DFT results

1. a-In40O60, platinum substitutional on indium, mean over sites, Fermi level at the valence band's top, against fcc Pt and tetragonal In: r²SCAN (remark: the same calculation in HSE06 failed its lab check; a learned potential made the glass) formation energy of the +1 charge state 2.06 eV, formation energy of the 0 charge state 4.03 eV, formation energy of the -1 charge state 5.51 eV
2. a-Al25Si12.5O62.5, chromium substitutional on aluminum, mean over sites, Fermi level at the valence band's top, against bcc Cr and fcc Al: r²SCAN (remark: the same calculation in HSE06 failed its lab check; a learned potential made the glass) formation energy of the +2 charge state 2.11 eV, formation energy of the +1 charge state 2.00 eV, formation energy of the 0 charge state 3.17 eV, formation energy of the -1 charge state 6.36 eV
3. a-Al25Hf12.5O62.5, interstitial sodium atom, mean over sites, Fermi level at the valence band's top, against bcc Na: r²SCAN (remark: the same calculation in HSE06 failed its lab check; a learned potential made the glass) formation energy of the +1 charge state -3.08 eV, formation energy of the 0 charge state 1.20 eV
4. a-Sc40O60, fluorine substitutional on oxygen, mean over sites, Fermi level at the valence band's top, against F2 molecules and O2 molecules: HSE (remark: this method failed its lab check; a learned potential made the glass) formation energy of the +1 charge state -3.73 eV
5. a-Zn20Sn20O60, boron substitutional on zinc, mean over sites, Fermi level at the valence band's top, against α-rhombohedral B and hcp Zn: r²SCAN (remark: the same calculation in HSE06 failed its lab check; a learned potential made the glass) formation energy of the +1 charge state -2.87 eV
6. LiF, neutral vacant fluorine site, q = 0, unpaired electrons: 1: HSE (remark: not checked against measurements) defect formation energy (DFE) w.r.t. one half of a free F2 molecule 7.25 eV
7. glassy O0.5714In0.1429Ga0.1429Zn0.1429, point defect Ga_Zn, average over substitution sites, Fermi energy at Ev, relative to hcp zinc and alpha-gallium: r²SCAN (remark: the same calculation in HSE06 failed its lab check; a learned potential made the glass; only 1 of 6 sites gave a value) formation energy of the -1 charge state 2.00 eV
8. amorphous Si3N4, Rh on Si's site, mean over sites, Fermi level at the valence band's top, against fcc Rh and Si: r²SCAN (remark: the same calculation in HSE06 failed its lab check in oxides; a learned potential made the glass) formation energy of the +1 charge state 4.95 eV, formation energy of the 0 charge state 5.17 eV, formation energy of the -1 charge state 6.14 eV, formation energy of the -2 charge state 7.82 eV, formation energy of the -3 charge state 10.17 eV
9. a-La40O60, interstitial aluminum atom, mean over sites, Fermi level at the valence band's top, against fcc Al: r²SCAN (remark: the same calculation in HSE06 failed its lab check; a learned potential made the glass) formation energy of the +3 charge state -8.59 eV, formation energy of the +2 charge state -5.47 eV, formation energy of the +1 charge state -2.23 eV
10. a-Si40N40O20, interstitial calcium atom, mean over sites, Fermi level at the valence band's top, against fcc Ca: r²SCAN (remark: the same calculation in HSE06 failed its lab check in oxides; a learned potential made the glass) formation energy of the +2 charge state -4.74 eV, formation energy of the +1 charge state -2.80 eV
11. a-W25O75, vacant oxygen site, mean over sites, Fermi level at the valence band's top, against O2 molecules: HSE (remark: this method failed its lab check; a learned potential made the glass) formation energy of the +2 charge state -3.52 eV
12. a-Ti33.33O66.67, interstitial fluorine atom, mean over sites, Fermi level at the valence band's top, against F2 molecules: HSE (remark: this method failed its lab check; a learned potential made the glass; the carrier often lies away from the defect) formation energy of the 0 charge state -0.72 eV
13. a-Ta28.57O71.43, beryllium substitutional on tantalum, mean over sites, Fermi level at the valence band's top, against hcp Be and bcc Ta: r²SCAN (remark: the same calculation in HSE06 failed its lab check; a learned potential made the glass) formation energy of the -1 charge state 7.72 eV, formation energy of the -2 charge state 9.46 eV, formation energy of the -3 charge state 10.24 eV
14. KI, Schottky pair, rock-salt: HSE formation energy with the defects far apart and fully ionised 1.81 eV
15. a-La20Al20O60, hafnium substitutional on lanthanum, mean over sites, Fermi level at the valence band's top, against hcp Hf and double hcp La: r²SCAN (remark: the same calculation in HSE06 failed its lab check; a learned potential made the glass) formation energy of the +1 charge state -2.10 eV, formation energy of the 0 charge state 1.78 eV, formation energy of the -1 charge state 5.70 eV